Calculated properties

Q: What does HSE06 give for triclinic C$_{20}$H$_{14}$CdN$_{16}$S$_2$ in P$\bar{1}$, No. 2?
A: The computed band gap is 3.67 eV.

Q: What does r2SCAN+U give for cubic iron(III) fluoride in Pm$\bar{3}$m, No. 221?
A: The mean Bader charge (Fe) is 2.19 e and the mean Bader charge (F) is -0.73 e.

Q: What does r2SCAN+rVV10 give for orthorhombic BiS$_4$SbTl$_2$ in Imma, No. 74?
A: The interband ε2 (3 eV) is 27 and the interband ε2 (5 eV) is 5.8.

Q: What does PET-OMAD-S (machine-learned potential) give for BaVO3 in Cmmm?
A: The shear modulus (Hill average) is 110.2 GPa, the Young's modulus (Hill average) is 276.4 GPa, the Poisson's ratio (Hill average) is 0.254, the longitudinal speed of sound in a polycrystal is 7.107 km/s, the transverse speed of sound in a polycrystal is 4.082 km/s and the elastic Debye temperature is 591.8 K.